Computed values

* Al1 Ba2 Ga1 H2 Si2 [Cm, no. 8]: DFT-LDA E_f -0.5 eV atom⁻¹
* Br2 I2 Ta1 [Immm, no. 71]: optB86b-vdW E_f -0.7 eV atom⁻¹
* As3 Ni2 Ti4 [Amm2, no. 38]: r²SCAN E_f -0.9 eV atom⁻¹
* C2 Ta1 V1 [R-3m, no. 166]: r²SCAN E_f -0.6 eV atom⁻¹
* Cs2NiCl4 [I4/mmm]: GGA-PBE E_f -1.4 eV atom⁻¹
* TiP2OS6 [Fdd2]: r²SCAN E_f -0.9 eV atom⁻¹
* Ba1 Si3 [C2/m, no. 12]: r2SCAN+rVV10 E_f -0.2 eV atom⁻¹
* B1 Cl3 Eu3 N2 [C2, no. 5]: r²SCAN E_f -2.0 eV atom⁻¹
* TiAl (titanium aluminide) [P-3m1, no. 164]: SevenNet-l3i5 (machine-learned potential) E_f -0.2 eV atom⁻¹; vs experiment: TiAl (P4/mmm): formation enthalpy -75 kJ/mol
* TlMo3O8 [P-3m1]: r²SCAN E_f -1.9 eV atom⁻¹
* La1 P2 Se6 Tl1 [P21/c, no. 14]: r2SCAN+rVV10 E_f -0.8 eV atom⁻¹
* S4 W1 [C2, no. 5]: r2SCAN+D4 E_f -0.5 eV atom⁻¹
* Os1 Th1 [Pm-3m, no. 221]: r²SCAN E_f -0.1 eV atom⁻¹
* Br2 F1 Sc1 [Immm, no. 71]: r2SCAN+rVV10 E_f -2.7 eV atom⁻¹
* BaCuO2 (barium cuprate) [Pnma, no. 62]: GGA-PBEsol E_f -1.7 eV atom⁻¹
* Ca2 N3 V1 [Cmc21, no. 36]: r2SCAN+rVV10 E_f -1.4 eV atom⁻¹
* Al1 Ga1 N2 [P4/mmm, no. 123]: PET-OMAD-S (machine-learned potential) E_f -0.8 eV atom⁻¹
* Ba2 K1 O1 Sb1 [P4/mmm, no. 123]: r2SCAN+rVV10 E_f -1.8 eV atom⁻¹
* C1 N1 Nb1 Ta1 [Pmm2, no. 25], (4+4) SL: MACE-MPA-0 (machine-learned potential) E_f -0.6 eV atom⁻¹
* Ge2 Sb4 Se1 Te7 [Cm, no. 8], nanosheet, 1 monolayer: r2SCAN+rVV10 E_f -0.1 eV atom⁻¹
* Na4Pt3 [P4/mmm]: r²SCAN E_f 0.1 eV atom⁻¹
* alpha-PbO2-type tin dioxide [Pbcn, no. 60]: GGA-PBE E_f -1.6 eV atom⁻¹; vs experiment: SnO2 (tetragonal, P42/mnm): formation enthalpy -577.6 kJ/mol (298.15 K)
* Ge1 Nb1 Ru1 [Pnma, no. 62]: r²SCAN E_f -0.5 eV atom⁻¹
* ThRh2Si [Cmcm]: r²SCAN E_f -1.1 eV atom⁻¹
* Br4 Hg2 O5 Sb4 [P21/c, no. 14]: r²SCAN E_f -1.1 eV atom⁻¹
* Rh1 Ru1 Tc6 [Pmm2, no. 25]: r²SCAN E_f -0.1 eV atom⁻¹
* Li2PdBi [F-43m]: r²SCAN E_f -0.5 eV atom⁻¹
* Cd3(OH)6·2H2O [P-1, no. 2]: r2SCAN+D4 E_f -1.1 eV atom⁻¹
* Au1 Ge1 Lu1 [F-43m, no. 216], non-spin-polarized: r²SCAN E_f -0.8 eV atom⁻¹
* MnP-type iron monophosphide, non-spin-polarized: r²SCAN E_f -0.4 eV atom⁻¹; vs experiment: FeP (Pnma): formation enthalpy -117 kJ/mol (298 K)
* Ag3 Au1 S2 [I4132, no. 214]: r²SCAN E_f -0.1 eV atom⁻¹
* zircon-type samarium chromate(V): r2SCAN+U E_f -2.8 eV atom⁻¹